Simulation summary

PBE predicts that CsTbS<sub>2</sub> in R-3m, No. 166 has a cell volume (hexagonal axes) of 356.5 Å³, a number of formula units Z of 3 and a volume per atom of 29.71 Å³.

r2SCAN gives SrMnZn<sub>3</sub> in Pm-3m, No. 221 (remark: not the ground state) a unit cell volume of 113.9 Å³, a number of formula units Z of 1 and a volume per atom of 22.78 Å³.

r2SCAN+rVV10 gives BaLa<sub>7</sub>Bi<sub>8</sub> in Pmmm, No. 47 a volume of the conventional unit cell (Z = 1) of 596.5 Å³.

PBEsol predicts that HfNb<sub>2</sub>Rh<sub>6</sub>Zn<sub>3</sub> in Immm, No. 71 has a unit cell volume (24 atoms) of 349.5 Å³.

r2SCAN+rVV10 predicts that ZrWTe<sub>4</sub> in C2/m, No. 12 has a volume of the conventional unit cell (48 atoms) of 1376 Å³.

PET-OMat-S (machine-learned potential) gives Fe<sub>4</sub>As in Pm-3m, No. 221 a cell volume (5 atoms) of 82.22 Å³.

r2SCAN predicts that A-site-ordered perovskite YCu<sub>3</sub>Fe<sub>4</sub>O<sub>12</sub> has a volume of the unit cell of 386.0 Å³ and a number of formula units Z of 2.

HSE06 gives RbNaIn<sub>2</sub>Si<sub>2</sub> in P4mm, No. 99 a conventional cell volume of 172.3 Å³, a number of formula units Z of 1 and a volume per atom of 28.72 Å³.